First-principles data

rhombohedral KHf3P4 [R-3m] by r2SCAN -> unit cell volume (hexagonal axes) 509.0 Å³, number of atoms in the cell 24, volume per atom 21.21 Å³
KPbCoH6 [Cm] by PBEsol -> unit cell volume 209.8 Å³, number of atoms in the cell 18
orthorhombic GeSi3 [Cmcm] by r2SCAN -> unit cell volume 331.0 Å³, number of formula units Z 4
CaMgLa2 [Fm-3m] by MS-PBEl -> unit cell volume 565.8 Å³, number of formula units Z 4
Mo2BC [Cmcm] by MS2 -> unit cell volume (Z = 4) 164.0 Å³
tetragonal WNi9Ge2 [P4/mmm] by r2SCAN -> unit cell volume (Z = 1) 135.1 Å³
BaCdGeS4 [Fdd2] by r²SCAN+rVV10 -> unit cell volume (Z = 32) 5905 Å³, volume per atom 26.36 Å³
Zr4FeCo [I422] by PET-OMat-S (machine-learned potential) -> unit cell volume (Z = 2) 223.4 Å³, volume per atom 18.62 Å³